DFT results

Calculations on orthorhombic Sb2S3(100) on a tetragonal BaMoO4(001) substrate with r2SCAN+rVV10 yield a work of separation of 0.29 J/m^2, a minimum atom–atom distance between film and substrate of 2.75 Å and an interface dipole barrier of 0.20 eV. With r2SCAN+rVV10, we obtain for CuAu(101) on CoSi2(111) (fluorite structure) a work of separation of 2.82 J/m^2, a W_ad (capped at 2γ_metal) of 2.81 J/m^2 and a vertical distance across the interface of 1.91 Å. With r2SCAN+rVV10, we obtain for P21/m HfTe3(001) on P63/mmc TiSe(10-10) a work of separation of 0.495 J/m^2, a minimum atom–atom distance between film and substrate of 2.74 Å and a ΔΦ (HfTe3 relative to TiSe) of 1.08 eV. Calculations on orthorhombic Sr2SnS4(100) on a monoclinic As2Se3(010) substrate with r2SCAN+rVV10 yield a work of separation of 0.39 J/m^2, a minimum atom–atom distance between film and substrate of 3.05 Å and an interface dipole barrier of -0.28 eV. Calculations on HfO2(011) (Pbca) on an orthorhombic CaNb2O4(010) substrate with r2SCAN+rVV10 yield a work of separation of 1.82 J/m^2, a minimum atom–atom distance between film and substrate of 2.17 Å and an interface dipole barrier of 0.98 eV. With r2SCAN+rVV10, we obtain for rhombohedral GeTe(11-20) on a C-type Lu2O3(110) substrate a work of separation of 0.79 J/m^2, a minimum atom–atom distance between film and substrate of 1.87 Å and an interface dipole barrier of 1.72 eV. Calculations on P63/mmc TaS2(0001) on Pnma GaO2H(100) with r2SCAN+rVV10 (remark: this method failed a lab check: work of separation) yield a work of separation of 0.295 J/m^2. With r2SCAN+rVV10, we obtain for orthorhombic AlInN2(100) [wurtzite (11-20)] on a cubic PbS(110) substrate a work of separation of 1.00 J/m^2, a minimum atom–atom distance between film and substrate of 2.32 Å and an interface dipole barrier of 0.03 eV.